DFT results

Within r2SCAN, Ti3ZnCN [P-3m1] is found to have a bulk modulus B_0 of 164 GPa.